Calculated properties

Formula & Symmetry & Theory & Volume [Å³ per atom] \\
\hline
TaV$_{2}$Ga & P4/mmm & DFT-r2SCAN & 15.2 \\